Au2ZnSiTe4 (I-42m); DFT-PBEsol; unit cell volume 460.7 Å³; number of formula units Z 2
tetragonal silicon disulfide (I-42d); DFT (LDA); unit cell volume (12 atoms) 248.6 Å³; volume per atom 20.72 Å³
CsK4I5 (Pmma); DFT-r2SCAN; unit cell volume 1122 Å³; number of formula units Z 2
AgAu2In3 (P-4m2); DFT-HSE06; unit cell volume (Z = 1) 137.9 Å³
TmPd6CuSb (F-43m); DFT-r2SCAN; unit cell volume (36 atoms) 619.9 Å³
Y3Cu3SiGe2 (P-62m); optPBE-vdW; unit cell volume 169.1 Å³; number of atoms in the cell 9
Pt2SrY (Cmcm); DFT-PBE; unit cell volume 397.3 Å³; number of formula units Z 4; volume per atom 24.83 Å³
ordered Rb3TeSe0.5S0.5 (P3); DFT-PBEsol; unit cell volume (10 atoms) 398.5 Å³
2H-SSeW; PBE+D3(BJ); unit cell volume 111.1 Å³; number of formula units Z 2
Er2O4Sr (Pnma); DFT-r2SCAN; unit cell volume 397.3 Å³; number of atoms in the cell 28
ruthenium dioxide (P4_2/mnm); PET-OMAD-S (machine-learned potential); unit cell volume (Z = 2) 61.75 Å³
titanium tetrachloride (P2/c); PBE+D3(BJ); unit cell volume (Z = 2) 248.0 Å³